Computed values

compound & space group & system & functional & remark & result & observed \\
\hline
PtSe4V & C2/m & on the lattice of MnPtSe4 & PBEsol+DMFT & - & electronic heat capacity coefficient γ 44.064 mJ/(mol K²) & - \\
GeTeSe glass (atomic ratio Ge:Te:Se = 14:38:48) & - & - & r2SCAN+rVV10 & a learned potential made the glass & vibrational entropy at 300 K 5.46 k_B per atom; zero-point energy 22.8 meV/atom & - \\
Ga$_4$YLa$_3$ & P4/mmm, tetragonal & - & DFT-r2SCAN & - & energy above hull 75 meV/atom; cohesive energy 4.04 eV/atom; states at Fermi level 0.42 per eV per atom; unenhanced Sommerfeld coefficient 7.84 mJ/(mol K²); density 6.32 g/cm³ & - \\
Mg2Ir3In & Cmmm & - & DFT-r2SCAN & - & energy above hull 63 meV/atom; cohesive energy 4.84 eV/atom; states at Fermi level 0.33 per eV per atom; unenhanced Sommerfeld coefficient 4.62 mJ/(mol K²); density 13.27 g/cm³; formation energy with spin-orbit coupling -0.285 eV/atom & - \\
NiCoB & Fdd2, orthorhombic & - & DFT-r2SCAN & - & energy above hull 119 meV/atom; cohesive energy 5.31 eV/atom; states at Fermi level 0.60 per eV per atom; unenhanced Sommerfeld coefficient 4.23 mJ/(mol K²); density 7.73 g/cm³ & - \\
Zr2Be2Tl & Cmmm & - & r2SCAN, harmonic, at constant volume & - & harmonic heat capacity at 298 K by r2SCAN 104.0 J/(mol K) & - \\
Co$_4$Rh$_3$Ni & P4mm, tetragonal & under uniaxial strain of -2.25% in the [110] direction & PBEsol+DMFT & - & electronic heat capacity coefficient γ 83.20 mJ/(mol K²) & - \\
AlCo & R$\bar{3}$m, rhombohedral & - & DFT-r2SCAN & - & mean linear thermal expansion coefficient at 300 K 8.460 10⁻⁶/K; mean Grüneisen parameter at 300 K 1.600; heat capacity at constant pressure at 300 K 43.32 J/(mol K); entropy at 298.15 K 40.78 J/(mol K) & AlCo (cubic, Pm-3m): standard entropy = 54.4 J/(mol K) (298 K) \\
non-crystalline ZrNiAl (atomic ratio Zr:Ni:Al = 67:26:7) & - & - & DFT-r2SCAN & a learned potential made the glass & states at Fermi level 0.95 per eV per atom; bare Sommerfeld coefficient 2.6 ×10⁻⁴ k_B/K per atom & - \\
In$_4$N$_3$P & Cm, monoclinic & - & DFT-r2SCAN & - & lowest optical phonon at the zone centre (negative if imaginary) 59.40 cm⁻¹; mean linear thermal expansion coefficient at 300 K 4.261 10⁻⁶/K; mean Grüneisen parameter at 300 K 0.725; heat capacity at constant pressure at 300 K 165.60 J/(mol K); entropy at 298.15 K 204.88 J/(mol K) & - \\
Ga$_3$ZnKP$_4$ & P3m1, trigonal & - & r2SCAN, harmonic, at constant volume & - & harmonic heat capacity at 298 K by r2SCAN 200.7 J/(mol K) & - \\
zircon (ZrSiO$_4$) & - & - & DFT-r2SCAN & - & isochoric heat capacity (50 K) 6.6 J/(mol K); isochoric heat capacity (100 K) 31.8 J/(mol K); isochoric heat capacity (200 K) 74.4 J/(mol K); isochoric heat capacity (298 K) 99.0 J/(mol K); isochoric heat capacity (600 K) 131.4 J/(mol K); isochoric heat capacity (1000 K) 142.2 J/(mol K) & heat capacity = 101 J/(mol K) (zircon, 294 to 324 K, mean over range) \\
Au$_2$RhSc$_8$ & C2/m, monoclinic & - & DFT-r2SCAN & - & energy above hull 13 meV/atom; cohesive energy 4.63 eV/atom; states at Fermi level 0.38 per eV per atom; unenhanced Sommerfeld coefficient 9.9 mJ/(mol K²); density 6.11 g/cm³; formation energy with spin-orbit coupling -0.606 eV/atom & - \\
AlNiCoNb & F$\bar{4}$3m, cubic & - & PBEsol+DMFT & - & electronic heat capacity coefficient γ 17.684 mJ/(mol K²) & - \\
Ni4SnGeS8 & F-43m & - & PBEsol+DMFT & - & electronic heat capacity coefficient γ 53.68 mJ/(mol K²) & - \\
AlIrBa & Pnma, orthorhombic & - & DFT-r2SCAN & - & energy above hull 200 meV/atom; cohesive energy 4.74 eV/atom; states at Fermi level 0.48 per eV per atom; unenhanced Sommerfeld coefficient 3.39 mJ/(mol K²); density 7.61 g/cm³; formation energy with spin-orbit coupling -0.463 eV/atom & - \\